Simulation summary

rhombohedral BFeY2 (#160) | r²SCAN+rVV10 | site moments (Fe): 1.66 μB | site moments (B): -0.08 μB
anti-CdCl2-type Cs2O | r²SCAN with spin–orbit coupling | undoped conductivity over relaxation time (900 K): 0.00052 ×10¹⁸ per Ω m s
monoclinic CaCrO5P (#15) | r²SCAN+U | distance to the next valence band of its spin: 0.00 eV
YPt4Al (Cmmm) | r2SCAN meta-GGA (remark: metallic, and in good metals electrons carry most of the heat) | bulk over shear modulus: 2.93 | longitudinal sound speed: 4.37 km/s | transverse sound speed: 2.12 km/s | mean sound speed: 2.38 km/s | Debye temperature: 273 K | minimum lattice thermal conductivity: 0.71 W/(m K)
monoclinic AsIn3Se3 (#8) | r²SCAN+rVV10 | distance to the next valence band: 0.66 eV
rhombohedral F3Ge (#148) | r²SCAN shifted to the HSE06 gap | refractive index at long wavelengths: 1.60 | electronic permittivity: 2.56 | refractive index at 589 nm: 1.62 | birefringence at long wavelengths: 0.008 | birefringence at 589 nm: 0.008 | Abbe number: 38
In–O glass (40 at.% In and 60 at.% O), C interstitial defect, mean over sites, Fermi level at the valence band's top, against graphite | r2SCAN meta-GGA (remark: the same calculation in HSE06 failed its lab check; a learned potential made the glass) | formation energy (charge +4): -4.68 eV | formation energy (charge -2): 8.42 eV
monoclinic ordered Ba0.25Sr0.5Ca0.25Se (#10) | r²SCAN+rVV10 | rms displacement at 298 K (Ba, a): 0.094 Å | rms displacement at 298 K (Ba, b): 0.092 Å | rms displacement at 298 K (Ba, c): 0.095 Å | rms displacement at 298 K (Sr, a): 0.098 Å | rms displacement at 298 K (Sr, b): 0.097 Å | rms displacement at 298 K (Sr, c): 0.099 Å
tetragonal Bi3CuPd12 (#123) | r2SCAN meta-GGA | interband ε2 (3 eV): 12 | interband ε2 (5 eV): 6.3
cubic F2Sr (#225) | r²SCAN+rVV10 | formation energy: -4.28 eV per atom; vs measured: formation enthalpy -1216.3 kJ/mol (298 K)
SnSe (100) [Pnma] on a SnO2 (100) [P42/mnm] substrate | r²SCAN+rVV10 with HSE06 band edges | valence offset (film less substrate): 2.65 eV | conduction offset (film less substrate): 0.78 eV
BN (0001) [P63/mmc] on a BaPdS2 (010) [Cmcm] substrate | r²SCAN+rVV10 | work of separation: 0.37 J/m² | shortest distance across: 3.15 Å | interface dipole: -0.18 eV